First-principles data

At the HISS level, CFeGaV [#164] (remark: other calculations of this phase find no net moment) shows a magnetic moment per formula unit of 2.26 μB. According to AM05, CoMnNi<sub>6</sub> [#123] has a magnetic moment per formula unit of 8.75 μB. According to DFT-r2SCAN, Ba<sub>2</sub>Na<sub>2</sub>O<sub>3</sub> [#199] has a magnetic moment per formula unit of 0.00 μB. At the DFT-r2SCAN level, C<sub>2</sub>Y<sub>3</sub> [#164] shows a magnetic moment per formula unit of 0.00 μB. At the r2SCAN+U level, F<sub>4</sub>Pu<sub>2</sub>Se [#166] shows a magnetic moment per formula unit of 0.00 μB. At the DFT-r2SCAN level, CuLaOS [#129] shows a magnetic moment per formula unit of 0.00 μB. At the DFT-HSE06 level, CoIn<sub>2</sub>Ni<sub>5</sub> [#139] (remark: doubtful: it relaxed to a cell whose proportions differ from the given one's by over 8%; another spin order may be lower) shows a magnetic moment per formula unit of 4.32 μB. According to r2SCAN+rVV10, KGeBr3 [Cmc21] has a magnetic moment per formula unit of 0.00 μB. According to DFT-PBE, C14 Laves phase HfMn<sub>2</sub> has a magnetic moment per formula unit of 1.16 μB. At the DFT-r2SCAN level, FeNiSb4 [P2/m] shows a magnetic moment per formula unit of 0.00 μB. According to DFT-r2SCAN, CsRh<sub>28</sub>Te<sub>4</sub> [#123] has a magnetic moment per formula unit of 0.00 μB. At the DFT-HSE06 level, La<sub>2</sub>OSe<sub>2</sub> [#14] shows a magnetic moment per formula unit of 0.00 μB. At the DFT-r2SCAN level, AcS<sub>3</sub>Sc [#62] shows a magnetic moment per formula unit of 0.00 μB. At the DFT-r2SCAN level, CoFe<sub>5</sub>O<sub>8</sub> [#166] shows a magnetic moment per formula unit of 7.0 μB. At the DFT-r2SCAN level, CuRhVS4 [Imma] shows a magnetic moment per formula unit of 1.16 μB. At the r2SCAN+rVV10 level, BFSe [#38] shows a magnetic moment per formula unit of 0.00 μB. At the r2SCANh level, monoclinic AlNbO<sub>4</sub> [#12] shows a magnetic moment per formula unit of 0.00 μB. At the r2SCAN+rVV10 level, MgRu<sub>3</sub>Sb<sub>3</sub> [#14] shows a magnetic moment per formula unit of 0.00 μB. According to DFT-r2SCAN, Fe<sub>3</sub>Nb<sub>3</sub>Re [#191] has a magnetic moment per formula unit of 0.00 μB. At the DFT-r2SCAN level, IrCo4 [I4/m] shows a magnetic moment per formula unit of 8.27 μB. According to LDA+U+SOC, EuIO<sub>4</sub>Sb<sub>2</sub> [#123] (remark: other calculations of this phase find no net moment) has a magnetic moment per formula unit of 5.95 μB. At the r2SCAN+rVV10 level, CrSbTe [#14] (remark: the magnetic order is undecided) shows a magnetic moment per formula unit of 3.0 μB. According to DFT-PBE, Fe2Co4InSi [R-3m] (remark: another spin order may be lower) has a magnetic moment per formula unit of 10.74 μB. At the DFT-r2SCAN level, O<sub>2</sub>RbTl [#166] shows a magnetic moment per formula unit of 0.00 μB. According to DFT-r2SCAN, Bi<sub>3</sub>InPd<sub>12</sub> [#123] has a magnetic moment per formula unit of 0.00 μB. According to DFT-r2SCAN, Cs<sub>3</sub>Nb<sub>8</sub>O<sub>12</sub> [#139] (remark: the magnetic order is undecided) has a magnetic moment per formula unit of 0.51 μB. According to DFT-PBE, AsLa<sub>2</sub>Li<sub>2</sub>Sb<sub>3</sub> [#107] has a magnetic moment per formula unit of 0.00 μB. At the DFT-r2SCAN level, AgFeNi<sub>6</sub> [#123] shows a magnetic moment per formula unit of 7.0 μB. According to DFT-PBE, BaBrFeMg<sub>2</sub>Te<sub>4</sub> [#140] has a magnetic moment per formula unit of 0.00 μB. According to DFT-PBE, In<sub>8</sub>Lu<sub>2</sub>Mn [#123] has a magnetic moment per formula unit of 0.00 μB. At the r2SCANh level, BiIn<sub>31</sub>O<sub>48</sub> [#146] shows a magnetic moment per formula unit of 0.00 μB. According to r2SCAN+rVV10, Bi<sub>2</sub>Ti<sub>4</sub>Zn [#140] has a magnetic moment per formula unit of 4.82 μB.